Calculations on Cd2Hg4S5Se [P3m1] with PBEsol yield a unit cell volume of 310.2 Å³, a number of formula units Z of 1 and a volume per atom of 25.85 Å³.

With r2SCAN, we obtain for Pb2ReTcO6 [Imma] a unit cell volume of 563.6 Å³ and a number of atoms in the cell of 40.

Calculations on Ba₃Ti₂O₇ [I4/mmm] with r2SCAN+U+rVV10 yield a unit cell volume (Z = 2) of 339.1 Å³.

With r2SCAN+rVV10, we obtain for 2H-VTe2 [P63/mmc] a unit cell volume (6 atoms) of 157.0 Å³.

With r2SCAN+U, we obtain for AlWO3 [R3c] a unit cell volume (hexagonal axes, Z = 6) of 310.2 Å³ and a volume per atom of 10.34 Å³.

With HSE06+D3(BJ), we obtain for naphthalene (C₁₀H₈) a unit cell volume (36 atoms) of 331.2 Å³ and a volume per atom of 9.201 Å³.

Calculations on MnIrS3 [R-3] with r2SCAN yield a unit cell volume (hexagonal axes) of 522.3 Å³, a number of formula units Z of 6 and a volume per atom of 17.41 Å³.

With r2SCAN, we obtain for orthorhombic Y2Mo3O12 [Pbcn] a unit cell volume of 1419 Å³ and a number of atoms in the cell of 68.

With PBEsol, we obtain for Ag2Ni [P-3m1] a unit cell volume of 43.69 Å³ and a number of atoms in the cell of 3.

Calculations on Mg₃AgSb₃ [Cm] with r2SCAN+rVV10 yield a unit cell volume of 3858 Å³ and a number of formula units Z of 22.

With PBE+D3(BJ), we obtain for Bi₂Sb₂Se₃Te₃ [Cm] a unit cell volume of 595.4 Å³, a number of atoms in the cell of 20 and a volume per atom of 29.77 Å³.

With HSE06+D3, we obtain for HRhS₂ [Pmn2₁] a unit cell volume (Z = 2) of 126.2 Å³.

With HSEsol, we obtain for Cs2AuTaS4 [Fddd] a unit cell volume of 2028 Å³, a number of formula units Z of 8 and a volume per atom of 31.68 Å³.

With MACE-MPA-0 (machine-learned potential), we obtain for CsNaMgO₂ [C2/c] a unit cell volume of 349.5 Å³ and a number of atoms in the cell of 20.

With PBE, we obtain for Mg2Ti3FeC [Fd-3m] a unit cell volume of 1663 Å³ and a number of atoms in the cell of 112.

With PBE, we obtain for CaC₂ [Immm] a unit cell volume (12 atoms) of 127.8 Å³.

With SCAN+rVV10, we obtain for TiGaSi [Cmcm] a unit cell volume of 177.3 Å³ and a number of formula units Z of 4.

With r2SCAN+rVV10, we obtain for CdGeBr₄ [C2/m] a unit cell volume (12 atoms) of 348.8 Å³.

With revTPSS, we obtain for IrRuO₃ [Pm3̄m] (remark: doubtful) a unit cell volume (5 atoms) of 56.66 Å³.

Calculations on YPd [Cmcm] with PBEsol yield a unit cell volume of 172.6 Å³, a number of atoms in the cell of 8 and a volume per atom of 21.58 Å³.

Calculations on Zn₂SnS₄ [I4̄2m] with r2SCAN+rVV10 yield a unit cell volume of 308.4 Å³ and a number of formula units Z of 2.

With r2SCAN, we obtain for KI₃ [P4/mmm] a unit cell volume (4 atoms) of 200.6 Å³.

With r2SCAN+D3(BJ)-ATM, we obtain for AuLi [I4₁/amd] a unit cell volume (Z = 4) of 121.3 Å³.

Calculations on In₄P₂NSb [P3m1] with PET-OMat-S (machine-learned potential) yield a unit cell volume (Z = 1) of 206.5 Å³.